Calculated properties

Crystal & Space group & Method & Result \\
\hline
tetragonal LiEu(SO$_{4}$)$_{2}$ & P$\bar{4}$n2 & DFT (r2SCAN) & V$_{zz}$(Li) 0.17 ×10²¹ V/m²; (V$_{xx}$ − V$_{yy}$)/V$_{zz}$ at the Li site 0.35; magnitude of the Li quadrupole coupling constant 0.164 MHz; highest pure quadrupole resonance frequency of lithium 0.084 MHz; V$_{zz}$(S) 1.96 ×10²¹ V/m²; (V$_{xx}$ − V$_{yy}$)/V$_{zz}$ at the S site 0.33 \\
monoclinic Cu$_{6}$Zn$_{3}$Ga intermetallic & P2$_{1}$/m & DFT (r2SCAN) & V$_{zz}$(Ga) 0.66 ×10²¹ V/m²; (V$_{xx}$ − V$_{yy}$)/V$_{zz}$ at the Ga site 0.43; magnitude of the Ga quadrupole coupling constant 2.72 MHz; highest pure quadrupole resonance frequency of gallium 1.40 MHz \\
orthorhombic francium yttrium copper sulfide (FrYCuS$_{3}$) & Cmcm & r2SCAN+rVV10 & V$_{zz}$(Fr) 18.8 ×10²¹ V/m²; (V$_{xx}$ − V$_{yy}$)/V$_{zz}$ at the Fr site 0.23; V$_{zz}$(Y) 3.53 ×10²¹ V/m²; (V$_{xx}$ − V$_{yy}$)/V$_{zz}$ at the Y site 0.23; V$_{zz}$(Cu) -6.30 ×10²¹ V/m²; (V$_{xx}$ − V$_{yy}$)/V$_{zz}$ at the Cu site 0.03 \\
ZrNbGa6 & P4/mmm & DFT (r2SCAN) & V$_{zz}$(Zr) -0.46 ×10²¹ V/m²; (V$_{xx}$ − V$_{yy}$)/V$_{zz}$ at the Zr site 0.00; magnitude of the Zr quadrupole coupling constant 1.98 MHz; highest pure quadrupole resonance frequency of zirconium 0.593 MHz; V$_{zz}$(Nb) -6.85 ×10²¹ V/m²; (V$_{xx}$ − V$_{yy}$)/V$_{zz}$ at the Nb site 0.00 \\
Li2MgGeS4 & Pmn21 & DFT (r2SCAN) & V$_{zz}$(Li) -0.042 ×10²¹ V/m²; (V$_{xx}$ − V$_{yy}$)/V$_{zz}$ at the Li site 0.76; magnitude of the Li quadrupole coupling constant 0.041 MHz; highest pure quadrupole resonance frequency of lithium 0.022 MHz; V$_{zz}$(Mg) 0.41 ×10²¹ V/m²; (V$_{xx}$ − V$_{yy}$)/V$_{zz}$ at the Mg site 0.00 \\
rhombohedral K$_{7}$CaY$_{2}$B$_{15}$O$_{30}$ & R32 & DFT (r2SCAN) & V$_{zz}$(Ca) -3.81 ×10²¹ V/m²; (V$_{xx}$ − V$_{yy}$)/V$_{zz}$ at the Ca site 0.00; magnitude of the Ca quadrupole coupling constant 3.75 MHz; highest pure quadrupole resonance frequency of calcium 0.804 MHz; V$_{zz}$(Y) -3.06 ×10²¹ V/m²; (V$_{xx}$ − V$_{yy}$)/V$_{zz}$ at the Y site 0.00 \\
monoclinic Na$_{4}$CaSi$_{2}$Te$_{6}$ & C2 & r2SCAN+rVV10 & V$_{zz}$(Ca) -0.32 ×10²¹ V/m²; (V$_{xx}$ − V$_{yy}$)/V$_{zz}$ at the Ca site 0.09; magnitude of the Ca quadrupole coupling constant 0.319 MHz; highest pure quadrupole resonance frequency of calcium 0.068 MHz; V$_{zz}$(Si) -2.76 ×10²¹ V/m²; (V$_{xx}$ − V$_{yy}$)/V$_{zz}$ at the Si site 0.07 \\
rhombohedral La$_{3}$YIr$_{8}$ intermetallic & R3m & DFT (r2SCAN) & V$_{zz}$(Y) -0.21 ×10²¹ V/m²; (V$_{xx}$ − V$_{yy}$)/V$_{zz}$ at the Y site 0.00 \\
monoclinic rubidium gold oxide (Rb$_{6}$Au$_{2}$O) & P2$_{1}$/c & DFT (r2SCAN) & V$_{zz}$(O) 0.70 ×10²¹ V/m²; magnitude of the O quadrupole coupling constant 0.434 MHz; highest pure quadrupole resonance frequency of oxygen 0.128 MHz \\
Ag2InAl2 & P4/mbm & DFT (r2SCAN) & V$_{zz}$(Al) 1.39 ×10²¹ V/m²; (V$_{xx}$ − V$_{yy}$)/V$_{zz}$ at the Al site 0.74; magnitude of the Al quadrupole coupling constant 4.94 MHz; highest pure quadrupole resonance frequency of aluminum 1.37 MHz \\
cubic rubidium strontium cobalt hydride (RbSrCoH$_{6}$) & F$\bar{4}$3m & DFT (r2SCAN) & V$_{zz}$(Rb) 0.00 ×10²¹ V/m²; V$_{zz}$(Sr) 0.00 ×10²¹ V/m²; V$_{zz}$(Co) 0.00 ×10²¹ V/m²; V$_{zz}$(H) 0.98 ×10²¹ V/m²; (V$_{xx}$ − V$_{yy}$)/V$_{zz}$ at the H site 0.04; magnitude of the H quadrupole coupling constant 0.067 MHz \\
tetragonal Ir$_{2}$TiAl intermetallic & I4/mmm & DFT (r2SCAN) & V$_{zz}$(Ti) -0.30 ×10²¹ V/m²; (V$_{xx}$ − V$_{yy}$)/V$_{zz}$ at the Ti site 0.00; magnitude of the Ti quadrupole coupling constant 1.77 MHz; highest pure quadrupole resonance frequency of titanium 0.378 MHz; V$_{zz}$(Al) 0.24 ×10²¹ V/m²; (V$_{xx}$ − V$_{yy}$)/V$_{zz}$ at the Al site 0.00 \\